Crystal & Symmetry & Functional & Result \\
\hline
B2 MgAg & Pm$\bar{3}$m & PW91 & cell volume V (2 atoms) 37.11 Å³; volume per atom 18.56 Å³ \\
In$_2$AlGaN$_4$ & Pm & GFN1-xTB (tight binding) & volume of the unit cell 118.2 Å³; number of formula units Z 1 \\
B1 lithium chloride & - & PET-OMat-S (machine-learned potential) & cell volume 136.0 Å³; number of formula units Z 4 \\
CaPdN & P4$_2$/mmc & DFT-PBEsol & unit cell volume (Z = 2) 97.37 Å³ \\
TiTaC$_2$ & P4/mmm & DFT-PBE & cell volume 42.50 Å³; number of atoms in the cell 4 \\
Ni4Ag3 & I4/mmm & PET-OMat-S (machine-learned potential) & volume of the conventional unit cell 191.8 Å³; number of formula units Z 2; volume per atom 13.70 Å³ \\
SrPtSb$_2$ & Cmcm & r2SCAN+rVV10 & unit cell volume 425.0 Å³; number of formula units Z 4; volume per atom 26.56 Å³ \\
MoCu$_4$Be$_7$ & P3m1 & DFT-r2SCAN & unit cell volume 116.5 Å³; number of formula units Z 1 \\